Compound & Symmetry & Functional & Remark & Result \\
\hline
Mg$_{2}$Ge$_{2}$PSbAs$_{2}$ & C2, #5 & r2SCAN & - & unit cell volume 407.3 Å³; number of formula units Z 2 \\
Na$_{2}$MgH$_{4}$ & I4/mmm, #139 & PET-OMat-S (machine-learned potential) & - & unit cell volume 175.4 Å³; number of atoms in the cell 14; volume per atom 12.53 Å³ \\
HfCoGa$_{5}$ & P4/mmm, #123 & PBEsol & - & unit cell volume (Z = 1) 108.5 Å³ \\
manganese diselenide & P6$_{3}$/mmc, #194 & r2SCAN+rVV10 & not the ground state & unit cell volume (6 atoms) 127.0 Å³; volume per atom 21.17 Å³ \\
Co$_{5}$Ag$_{3}$ & Imm2, #44 & PBEsol & - & unit cell volume (16 atoms) 206.2 Å³ \\
FePt$_{2}$Ni & Pmmm, #47 & vdW-DF-cx & - & unit cell volume (Z = 1) 53.09 Å³ \\
Nb & Im-3m & r2SCAN & - & unit cell volume (2 atoms) 35.98 Å³ \\
Cd$_{2}$TeI$_{3}$ & P2$_{1}$/c, #14 & r2SCAN+D4 & - & unit cell volume (Z = 4) 933.1 Å³ \\
rutile titanium(IV) oxide & - & LDA & - & unit cell volume (6 atoms) 60.35 Å³ \\
Cd$_{2}$AlIn$_{3}$O$_{8}$ & R-3m, #166 & LDA & - & unit cell volume (hexagonal axes) 535.4 Å³; number of formula units Z 3 \\
Ni$_{2}$SiSe$_{4}$ & Fd-3m, #227 & PET-OMat-S (machine-learned potential) & - & unit cell volume (Z = 8) 1082 Å³; volume per atom 19.33 Å³ \\
α-rhombohedral elemental boron & - & optB86b-vdW & - & unit cell volume (hexagonal axes) 260.9 Å³; number of atoms in the cell 36 \\
LaNi$_{2}$Si & Pmmn, #59 & PBEsol & - & unit cell volume (Z = 2) 135.7 Å³; volume per atom 16.96 Å³ \\
shandite (Ni$_{3}$Pb$_{2}$S$_{2}$) & - & LDA & - & unit cell volume (hexagonal axes) 351.4 Å³; number of atoms in the cell 21 \\
La$_{2}$GaZn$_{2}$Ge & P-6m2, #187 & MS1 & - & unit cell volume 139.8 Å³; number of atoms in the cell 6; volume per atom 23.30 Å³ \\
BaTa2O6 & Pbam & HSE06 & - & unit cell volume (Z = 2) 249.5 Å³ \\
Pd$_{5}$Mg$_{3}$ & Pbam, #55 & PET-OMat-S (machine-learned potential) & - & unit cell volume (16 atoms) 253.4 Å³ \\
Zr2TiNi & P4/mmm & SOGGA & - & unit cell volume 69.82 Å³; number of atoms in the cell 4; volume per atom 17.45 Å³ \\
BiOF & R-3m & r2SCAN & - & unit cell volume (hexagonal axes) 278.6 Å³; number of atoms in the cell 18; volume per atom 15.48 Å³ \\
BaThP$_2$O$_8$ & C2/c, no. 15 & r2SCAN & - & unit cell volume (48 atoms) 650.4 Å³; volume per atom 13.55 Å³ \\
HfZrTi2W8 & P3m1 & PET-MAD-S 1.6 (machine-learned potential) & - & unit cell volume 212.9 Å³; number of formula units Z 1 \\
Mn$_{2}$PI & R-3m, #166 & PBEsol & not the ground state & unit cell volume (hexagonal axes, 12 atoms) 207.6 Å³ \\
La3Bi5O12 & I213 & r2SCAN+U & - & unit cell volume 1414 Å³; number of atoms in the cell 80 \\
MgPd7Se2 & I4/mmm & r2SCAN & - & unit cell volume 331.4 Å³; number of formula units Z 2 \\